Calculated properties

We ran PBEsol on HSE06 bands on electrons in the conduction band of Zn4Se3S [P-43m, cubic] and found that its μ_drift (300 K) is 630 cm²/Vs, its weighted carrier mobility at room temperature is 37 cm²/Vs, its diffusivity D (T = 300 K) is 16 cm²/s, its τ_m(300 K) is 58 fs, its acoustic phonon contribution to resistivity (to the nearest 5%) is 0.00 and its conductivity effective mass at room temperature is 0.16 mₑ.

When electrons in the conduction band of chalcopyrite CuBSe2 [I-42d, tetragonal] is calculated with PBEsol on HSE06 bands + spin-orbit coupling, the carrier drift mobility in the a direction at room temperature is 860 cm²/Vs and the 300 K charge-carrier drift mobility parallel to the c-axis is 530 cm²/Vs.

When electrons in the conduction band of α-Ga2O3 is calculated with PBEsol on HSE06 bands, the μ_drift (300 K) is 420 cm²/Vs, the weighted carrier mobility at room temperature is 55 cm²/Vs, the diffusivity D (T = 300 K) is 11 cm²/s, the τ_m(300 K) is 63 fs, the acoustic phonon contribution to resistivity (to the nearest 5%) is 5 and the conductivity effective mass at room temperature is 0.27 mₑ.

When electrons in the conduction band of GeS2 [I-42d, tetragonal] is calculated with PBEsol on HSE06 bands + spin-orbit coupling, the carrier drift mobility in the a direction at room temperature is 12 cm²/Vs and the 300 K charge-carrier drift mobility parallel to the c-axis is 20 cm²/Vs.

We ran PBEsol on HSE06 bands + spin-orbit coupling on holes in zinc-blende BeS [F-43m] (remark: The power factor isn't converged with the carriers' mesh of wavevectors) and found that its μ_drift (300 K) is 140 cm²/Vs, its weighted carrier mobility at room temperature is 230 cm²/Vs, its diffusivity D (T = 300 K) is 3.6 cm²/s, its τ_m(300 K) is 63 fs, its acoustic phonon contribution to resistivity (to the nearest 5%) is 25 and its conductivity effective mass at room temperature is 0.78 mₑ.

We ran PBEsol on HSE06 bands + spin-orbit coupling on positive charge carriers (holes) in hexagonal La2O3 (remark: Along at least one direction, the mobility isn't converged; At their thermal speed the carriers would travel less than 0.5 nm between collisions, so transport in bands, which the calculation assumes, doesn't hold) and found that its μ_drift (300 K) is 3.3 cm²/Vs, its weighted carrier mobility at room temperature is 91 cm²/Vs, its diffusivity D (T = 300 K) is 0.085 cm²/s, its τ_m(300 K) is 4.6 fs, its conductivity effective mass at room temperature is 2.5 mₑ and its total DOS mass m_d* at room temperature is 9.1 mₑ.

When positive charge carriers (holes) in MgCd7Te8 [F-43m, cubic] is calculated with PBEsol on HSE06 bands + spin-orbit coupling, the μ_drift (300 K) is 91 cm²/Vs, the weighted carrier mobility at room temperature is 72 cm²/Vs, the diffusivity D (T = 300 K) is 2.4 cm²/s, the τ_m(300 K) is 29 fs, the acoustic phonon contribution to resistivity (to the nearest 5%) is 5 and the conductivity effective mass at room temperature is 0.57 mₑ.